Simulation summary

## Mg3Ir2H12 (space group Cm, no. 8)
HSE06 results
calculated electronic band gap: 4.4 eV

## NiPt3Ag2Cu2Al8 (space group Fmm2, no. 42)
PET-OMat-S (machine-learned potential) results
formation enthalpy: -0.4 eV per atom

## OsGe2 (space group C2/m, no. 12)
HSE06+SOC results
ratio of electrical conductivity to relaxation time along the highest-conductivity axis at 300 K without doping: 0.12 ×10¹⁸ per Ω m s
ratio of electrical conductivity to relaxation time along the highest-conductivity axis at 600 K without doping: 2.3 ×10¹⁸ per Ω m s
ratio of electrical conductivity to relaxation time along the highest-conductivity axis at 900 K without doping: 7.8 ×10¹⁸ per Ω m s
σ/τ (no doping, second principal direction, T = 300 K): 0.044 ×10¹⁸ per Ω m s
σ/τ (no doping, second principal direction, T = 600 K): 0.95 ×10¹⁸ per Ω m s
σ/τ (no doping, second principal direction, T = 900 K): 3.4 ×10¹⁸ per Ω m s

## Se2S (space group C2, no. 5), negative charge carriers (e⁻)
HSE06+SOC results
peak thermoelectric power factor per relaxation time at 300 K: 11 ×10¹⁰ W/(m K² s)
peak thermoelectric power factor per relaxation time at 600 K: 38 ×10¹⁰ W/(m K² s)
peak thermoelectric power factor per relaxation time at 900 K: 67 ×10¹⁰ W/(m K² s)

## (11-20) Ti2Sn surface (space group P63/mmc, no. 194), top layer Ti2Sn, then Ti2Sn
r2SCAN results
workfunction: 4.3 eV

## BaRuF6 (space group P-1, no. 2)
r2SCAN results
effective density of states in the valence band at 300 K: 1.6e+21 cm⁻³
splitting between the highest spin-up and highest spin-down valence states: 0.72 eV

## Mg3RhIn (space group C2/m, no. 12)
r2SCAN results
Rh 4d partial density of states at the Fermi level per eV per Rh atom: 0.54
In 5s partial density of states at the Fermi level per eV per In atom: 0.049
In 5p partial density of states at the Fermi level per eV per In atom: 0.73

## AgAlGeSe4 (space group I-4, no. 82)
r2SCAN+rVV10 results
bulk modulus B_0: 40 GPa